{"formula": "SrPtSi3", "sg": "I4mm, no. 107", "case": "pressurized to 5 GPa", "xc": "r2SCAN meta-GGA", "remark": "without LO-TO splitting", "highest zone-center phonon frequency [cm⁻¹]": 392}
{"formula": "In3Cu2Co2Sb3", "sg": "P3m1, no. 156", "xc": "HSE06 hybrid DFT", "remark": "without LO-TO splitting", "highest zone-center phonon frequency [cm⁻¹]": 228}
{"formula": "MgLa2FeSe6", "sg": "R-3, no. 148", "xc": "DFT (PBEsol)", "remark": "without LO-TO splitting", "highest zone-center phonon frequency [cm⁻¹]": 267}
{"formula": "BaCu(PO4)F", "sg": "P212121, no. 19", "xc": "r2SCAN meta-GGA", "remark": "without LO-TO splitting", "highest zone-center phonon frequency [cm⁻¹]": 1119}